[r²SCAN+rVV10] NaCl-type holmium polonide(110), outermost layer HoPo, subsurface HoPo: work function Φ = 3.19 eV
[r²SCAN, of the electrons alone, at long wavelengths] CaRe2O8 [P-3]: optical anisotropy Δn = 0.010, refractive index n = 1.665
[r²SCAN+rVV10] 1T-HfSe2 [P-3m1]: sliding barrier ΔE_slide = 2.48 meV Å⁻², interlayer sliding barrier (at the harder gap if there are two) = 2.48 meV Å⁻²
[r2SCAN] PrTh3Al8 [Pmmn, #59], H_{i} center (remark: 4f moments left out): single-atom hydrogen binding energy in the host = 0.93 eV, effective volume of one added hydrogen atom = 0.7 Å3, net cell magnetic moment change ΔM for one added H atom = -1.01 Bohr magnetons
[r2SCAN] Ba2ScBiO6 [R-3] (remark: doubtful; without LO-TO splitting): highest optical phonon frequency at Γ = 713 cm⁻¹
[r2SCAN] B2 AgCd: imaginary part of the interband dielectric function at 3 eV = 9.9, imaginary part of the interband dielectric function at 5 eV = 2.1
[r2SCAN] MnRhIr6 [P4/mmm, #123] (remark: metallic, and in good metals electrons carry most of the heat): B/G ratio = 1.65, longitudinal speed of sound = 5.40 km/s, v_t = 3.13 km/s, Debye sound velocity v_D = 3.47 km/s, Debye temperature = 429 K, minimum lattice thermal conductivity = 1.1 W/(m K)
[r2SCAN] Na2MoO3(SeO3) [P213, #198]: C11 = 71.1 GPa, C12 = 34.9 GPa, C44 = 30.8 GPa
[r2SCAN] Y2Mn2Ni15 [R-3m, #166]: bulk modulus K = 165 GPa
[r²SCAN+rVV10 with HSE06 band edges] BaSiF6(11-20)/InSe(0001) [P-6m2] interface: valence band offset ΔE_v (positive if lower in the substrate) = -4.75 eV, conduction band offset ΔE_c (positive if lower in the substrate) = 4.46 eV
[DD-RSH-CAM] Ca3ZrSi2O9 [P21/c], Li on Ca's site, site 4e at 0.36 0.08 0.39 (remark: further charges may be stable): (0/−) charge transition level above the VBM = 2.18 eV, (0/−) charge transition level below the CBM = 6.17 eV
[r2SCAN] KAmNb4O12 [Amm2, #38]: valence band effective density of states N_v at 300 K = 3e+20 per cm³, valence-band separation E_v1 − E_v2 within the VBM spin channel = 0.06 eV, splitting between the highest spin-up and highest spin-down valence states = 1.13 eV
[r²SCAN+rVV10] Tl2RhIrS4 [R-3m, #166]: shear modulus = 30 GPa, Young's modulus of elasticity = 80 GPa
[r2SCAN] LiTaS3 [Pnma, #62], biaxial ε_∥ = +3%, (010) plane: largest Li–ligand distance in the first coordination shell = 2.581 Å
[r2SCAN] LiTaTe3O12 [P1, #1]: calculated energy band gap = 2.47 eV
[r2SCAN] Fe2IrPd [P4/mmm]: unscreened Drude plasma energy = 4.09 eV, minimum unscreened plasma energy over polarizations = 3.25 eV, lowest plasmon energy ħω_pl = 22.42 eV, absorptance averaged over the solar spectrum in the opaque limit = 36 %, daylight transmittance of a 10 nm film = 9 %, hyperbolic bandwidth = 0.00 eV
[r²SCAN+rVV10] K4Mg2OsNbO6F6 [I4/mmm, #139]: V/N = 12.5 Å³/atom
[r²SCAN with spin–orbit coupling] FeNi2RhN [P4/mmm, #123]: magnetic polarization J (spin only) = 1.10 T
[vdW-DF3-opt2] CaB3O3(OH)5·4H2O [P21/c] (remark: it relaxed far from the starting structure): elastic constant C33 = 55.9 GPa, elastic constant C44 = 27.4 GPa, elastic constant C66 = 16.3 GPa
[r2SCAN] Cs2Li2GeO4 [P-1, #2]: bulk modulus K = 40 GPa
[r2SCAN] LiPdGa [P-3m1, #164]: imaginary part of the interband dielectric function at 0.5 eV = 17, imaginary part of the interband dielectric function at 0.75 eV = 16, imaginary part of the interband dielectric function at 1 eV = 18, imaginary part of the interband dielectric function at 1.25 eV = 16, imaginary part of the interband dielectric function at 1.5 eV = 17, imaginary part of the interband dielectric function at 2 eV = 8.7
[r2SCAN] SrRh2Sb [R-3m, #166]: calculated energy band gap = 0.00 eV
[r²SCAN+rVV10] BaYAgTe2Se [C2/m, #12]: bulk modulus K = 42 GPa
[PBEsol+DMFT] Rh2Sn3Pb [Fmm2]: largest local d moment surviving at long times in the paramagnet = 0.056 Bohr magnetons, largest instantaneous d-electron local moment = 1.156 Bohr magnetons, quasiparticle mass enhancement = 1.066
[r²SCAN+rVV10] Zr2ZnN [R-3m, #166], Ti_{Zr} center, 1 out of 14: substitution energy E_sub = -0.09 eV
[PBEsol] Sr3Ga3Ge2SbO14 [P321]: ΔE_f = -2.23 eV per atom
[r2SCAN] CaAu4Al8Si [P4mm, #99]: wavelength of the dip in reflectivity = 600 nm, reflectance at the local minimum of the reflection spectrum = 28 %
[optB86b-vdW] actinium mononitride (AcN) [R3m, #160]: calculated direct gap E_g^dir = 0.57 eV
[r²SCAN with HSE06 band edges] LaPdSbO6 [P312], Pd on La's site, in equilibrium with the phases into which the crystal would decompose: formation energy at the VBM for charge state -1 = 4.34 eV, formation energy at the VBM for charge state -2 = 7.23 eV, formation energy at the VBM for charge state -3 = 10.42 eV
[PBEsol] ZnMoN2 [P63mc, #186]: lowest zone-centre optic mode frequency (negative when imaginary) = 57.48 cm⁻¹
[r²SCAN+rVV10 shifted to the HSE06 gap] C7H7Cl2CuN7 [P-1, #2]: direct optical absorption onset E_onset at 1 μm⁻¹ = 2.97 eV, calculated blueshift of the absorption onset from the bandgap = 0.05 eV, direct optical absorption onset E_onset at 10 μm⁻¹ = 5.36 eV, α_direct at λ = 589 nm = 0.00 per μm, η_max of an ideal 0.5 μm thick solar cell (direct transitions only) = 3.5 %
[PBEsol] Pt3Al [Pm-3m, #221], Pd_{Al} center, 25% Pd substitution: DOS within ~0.4 eV of E_F = 0.811 states/eV per atom